First-principles data

- orthorhombic Mn$_{3}$Ta$_{2}$S$_{8}$ (space group Pbam): r²SCAN volume of the unit cell (Z = 2) 528.3 Å³, volume per atom 20.32 Å³
- orthorhombic Ag$_{2}$O (space group Ibam): r²SCAN cell volume 396.7 Å³, number of formula units Z 8
- orthorhombic Zr$_{2}$AgAl (space group Pmm2): r²SCAN volume of the conventional unit cell (4 atoms) 78.44 Å³, volume per atom 19.61 Å³
- orthorhombic Ba$_{2}$ZnGa (space group Imm2): GGA-PBEsol volume of the unit cell (8 atoms) 238.3 Å³
- trigonal CrCdO$_{6}$I (space group P312): GGA-PBEsol volume of the conventional unit cell (9 atoms) 109.0 Å³
- Rb3Mn6As5 (space group P4mm): r2SCAN+rVV10 unit cell volume 331.2 Å³, number of atoms in the cell 14
- rhombohedral CoCrO$_{4}$H$_{2}$ (space group R$\bar{3}$m): r2SCAN+U unit-cell volume (hexagonal axes, Z = 3) 192.5 Å³
- orthorhombic ScNbO$_{4}$ (space group Pnc2): GGA-PBEsol unit-cell volume (Z = 2) 138.8 Å³
- hexagonal Cr$_{4}$AlN$_{3}$ (space group P6$_{3}$/mmc): GGA-PBEsol unit cell volume 154.5 Å³, number of formula units Z 2
- orthorhombic Ba$_{2}$Ir$_{2}$O$_{7}$ (space group Imm2): r²SCAN volume of the conventional unit cell (44 atoms) 608.5 Å³
- cubic YMn4Cu3O12 (space group Im-3, no. 204): PBE+U unit cell volume (Z = 2) 408.0 Å³
- Ir5NiCu4 (space group P3m1): SevenNet-0 (machine-learned potential) unit-cell volume 133.7 Å³, number of atoms in the cell 10
- trigonal YGa$_{3}$Al$_{2}$N$_{6}$ (space group P3m1): PET-MAD-S 1.6 (machine-learned potential) unit cell volume (Z = 1) 144.8 Å³
- tetragonal CeCu2NpO2S2 (space group P4mm, no. 99): r²SCAN conventional cell volume (8 atoms) 129.4 Å³
- chalcopyrite CdSiAs$_{2}$: GGA-PBE volume of the unit cell (Z = 4) 395.4 Å³
- Ag (space group Im-3m): PW91 unit cell volume 35.55 Å³, number of atoms in the cell 2, volume per atom 17.78 Å³